DFT results

Q: What does DFT (r2SCAN) give for orthorhombic BaO4Tm2 (space group Pnma)?
A: The second-order elastic constant C11 is 215 GPa, the second-order elastic constant C12 is 74.4 GPa, the second-order elastic constant C13 is 89.5 GPa, the second-order elastic constant C22 is 284 GPa, the second-order elastic constant C23 is 91.2 GPa and the second-order elastic constant C33 is 222 GPa.

Q: What does DFT (r2SCAN) give for monoclinic GeLi2Se4Zn (space group Pc)?
A: The second-order elastic constant C11 is 72.0 GPa, the second-order elastic constant C12 is 21.0 GPa, the second-order elastic constant C13 is 22.3 GPa, the second-order elastic constant C22 is 64.2 GPa, the second-order elastic constant C23 is 30.3 GPa and the second-order elastic constant C33 is 53.6 GPa.

Q: What does DFT (r2SCAN) give for monoclinic Cr2Ir2Ni (space group C2/m)?
A: The second-order elastic constant C11 is 370 GPa, the second-order elastic constant C12 is 172 GPa, the second-order elastic constant C13 is 120 GPa, the second-order elastic constant C22 is 322 GPa, the second-order elastic constant C23 is 153 GPa and the second-order elastic constant C33 is 386 GPa.

Task: estimate the DFT (r2SCAN) result for orthorhombic In4LaMgPd2 (space group Amm2).
Answer: second-order elastic constant C11 100 GPa, second-order elastic constant C12 71.9 GPa, second-order elastic constant C13 62.1 GPa, second-order elastic constant C22 119 GPa, second-order elastic constant C23 51.4 GPa and second-order elastic constant C33 110 GPa

Task: estimate the r²SCAN+U result for Sr2MnReO6 (space group P21/c).
Answer: second-order elastic constant C44 72.8 GPa, second-order elastic constant C55 60.0 GPa, second-order elastic constant C66 51.9 GPa and second-order elastic constant C15 -5.7 GPa

Task: estimate the DFT (r2SCAN) result for tetragonal Ga2Pd9Y (space group P4/mmm).
Answer: second-order elastic constant C11 192 GPa, second-order elastic constant C12 138 GPa, second-order elastic constant C13 146 GPa, second-order elastic constant C33 195 GPa, second-order elastic constant C44 75.7 GPa and second-order elastic constant C66 61.1 GPa

Q: What does r²SCAN+U give for monoclinic HO6Ti2V (space group P21/c)?
A: The second-order elastic constant C11 is 305 GPa, the second-order elastic constant C12 is 112 GPa, the second-order elastic constant C13 is 124 GPa, the second-order elastic constant C22 is 206 GPa, the second-order elastic constant C23 is 115 GPa and the second-order elastic constant C33 is 376 GPa.

Q: What does r²SCAN+rVV10 give for Na3NpO4(OH)2·6H2O (space group C2/c)?
A: The second-order elastic constant C46 is -0.3 GPa.

Task: estimate the r²SCAN+rVV10 result for orthorhombic C6H3OP (space group Pnma).
Answer: second-order elastic constant C44 10.9 GPa, second-order elastic constant C55 3.7 GPa and second-order elastic constant C66 2.6 GPa

Q: What does r²SCAN+rVV10 and r²SCAN give for orthorhombic AsMgPSn (space group I212121)?
A: The second-order elastic constant C11 is 79.4 GPa, the second-order elastic constant C12 is 47.0 GPa, the second-order elastic constant C13 is 48.9 GPa, the second-order elastic constant C22 is 85.8 GPa, the second-order elastic constant C23 is 49.3 GPa and the second-order elastic constant C33 is 80.0 GPa.

Task: estimate the DFT (r2SCAN) result for tetragonal AuMnZn6 (space group P4/mmm).
Answer: second-order elastic constant C11 156 GPa, second-order elastic constant C12 63.0 GPa, second-order elastic constant C13 100 GPa, second-order elastic constant C33 119 GPa, second-order elastic constant C44 53.9 GPa and second-order elastic constant C66 38.2 GPa

Q: What does r²SCAN+rVV10 give for triclinic C13H16N2O2S (space group P-1)?
A: The second-order elastic constant C24 is 2.2 GPa, the second-order elastic constant C25 is -4.0 GPa, the second-order elastic constant C26 is -0.8 GPa, the second-order elastic constant C34 is 7.9 GPa, the second-order elastic constant C35 is -22.5 GPa and the second-order elastic constant C36 is -3.6 GPa.